DFT results

Task: estimate the DFT-PBE result for Si6C3SnGe2 in Cm.
Answer: cell volume (24 atoms) 404.8 Å³ and volume per atom 16.87 Å³

Q: What does DFT-r2SCAN give for Ti5Ru6Al in Immm?
A: The unit cell volume (24 atoms) is 341.3 Å³.

Q: What does DFT-HSE06 give for Cd2ZnS3 in Cc?
A: The volume of the unit cell (24 atoms) is 564.3 Å³ and the volume per atom is 23.51 Å³.

Task: estimate the r²SCAN+D3(BJ)-ATM result for TiNb4 in C2/m.
Answer: unit-cell volume 176.3 Å³, number of atoms in the cell 10 and volume per atom 17.63 Å³

Task: estimate the r²SCAN+D4 result for LaC in I-43m.
Answer: cell volume V (16 atoms) 467.3 Å³

Q: What does DFT-r2SCAN give for Au4InGe in C2/m?
A: The conventional cell volume (Z = 4) is 483.1 Å³.

Q: What does DFT-r2SCAN give for NaLiHgS2 in P3m1?
A: The conventional cell volume (Z = 1) is 103.7 Å³.

Task: estimate the DFT-PBEsol result for Mg4IrPtIn2 in P-6m2.
Answer: volume of the conventional unit cell 153.8 Å³, number of formula units Z 1 and volume per atom 19.23 Å³

Q: What does DFT-r2SCAN give for Al2WO5 in C2?
A: The unit-cell volume (160 atoms) is 1518 Å³.

Q: What does r²SCAN+rVV10 give for Cs2Pb2BrCl5 in Cm?
A: The cell volume is 673.3 Å³ and the number of atoms in the cell is 20.

Task: estimate the r²SCAN+U result for KNa2CrF6 in P2_1/c.
Answer: unit-cell volume 279.2 Å³, number of atoms in the cell 20 and volume per atom 13.96 Å³

Q: What does r²SCAN+rVV10 give for elpasolite Cs2KBiF6?
A: The cell volume V (40 atoms) is 860.0 Å³.

Q: What does r²SCAN+rVV10 give for NaCdInCl4 in P21/m?
A: The cell volume V is 386.3 Å³ and the number of atoms in the cell is 14.

Q: What does DFT-PBEsol give for CsNb2O4 in Pmm2?
A: The conventional cell volume is 220.9 Å³ and the number of atoms in the cell is 14.

Q: What does DFT-PBE give for HfWO5 in I4mm?
A: The cell volume V (Z = 2) is 274.5 Å³ and the volume per atom is 19.61 Å³.

Q: What does DFT (LDA) give for ScIn2GaO6 in R3?
A: The unit cell volume (hexagonal axes, 30 atoms) is 341.1 Å³.

Q: What does DFT-r2SCAN give for Ti3CN in P3m1?
A: The unit-cell volume is 58.35 Å³, the number of atoms in the cell is 5 and the volume per atom is 11.67 Å³.

Task: estimate the DFT (LDA) result for Zn4Se2TeS in I-42m.
Answer: unit-cell volume 351.8 Å³, number of formula units Z 2 and volume per atom 21.99 Å³

Q: What does PET-OMat-S (machine-learned potential) give for CoSiGe in P4/nmm?
A: The unit cell volume (6 atoms) is 83.96 Å³.

Q: What does r²SCAN+U give for MgNi4O5(O2)2 in P2/c?
A: The unit-cell volume (Z = 2) is 354.5 Å³ and the volume per atom is 12.66 Å³.

Task: estimate the DFT-r2SCAN result for Sc3RhIr2 in P4/mmm.
Answer: unit-cell volume (Z = 1) 99.30 Å³ and volume per atom 16.55 Å³

Task: estimate the DFT-r2SCAN result for Tc2Al2Si in P-3m1.
Answer: volume of the unit cell 78.75 Å³ and number of atoms in the cell 5

Q: What does DFT-PBE give for Sc4Fe2InAl in Pmmm?
A: The conventional cell volume is 144.9 Å³, the number of atoms in the cell is 8 and the volume per atom is 18.12 Å³.

Q: What does vdW-DF2 give for HgPb2Cl4 in C2/m?
A: The cell volume V (14 atoms) is 537.4 Å³.

Task: estimate the mBEEF result for Sr4SnSiO8 in F222.
Answer: unit cell volume 939.9 Å³ and number of formula units Z 4

Q: What does PET-MAD-S 1.6 (machine-learned potential) give for Sn2NS in P4/mmm?
A: The unit cell volume is 76.48 Å³, the number of atoms in the cell is 4 and the volume per atom is 19.12 Å³.

Q: What does DFT-r2SCAN give for CaAg8Zn4 in I4/mmm?
A: The unit cell volume is 452.1 Å³ and the number of formula units Z is 2.

Task: estimate the DFT-r2SCAN result for CdZnSi2As4 in I-4.
Answer: conventional cell volume (16 atoms) 362.7 Å³

Task: estimate the DFT-PBEsol result for K2NaLiS2 in P-4m2.
Answer: volume of the unit cell 139.6 Å³ and number of formula units Z 1

Q: What does DFT-r2SCAN give for MnNiAs in P4/nmm?
A: The unit cell volume is 83.70 Å³ and the number of formula units Z is 2.

Q: What does r²SCAN+D4 give for CdThBr6 in R3?
A: The volume of the conventional unit cell (hexagonal axes, Z = 3) is 834.7 Å³ and the volume per atom is 34.78 Å³.

Task: estimate the PET-OMAD-S (machine-learned potential) result for ilmenite CdTiO3 in R-3.
Answer: cell volume (hexagonal axes) 351.8 Å³, number of formula units Z 6 and volume per atom 11.73 Å³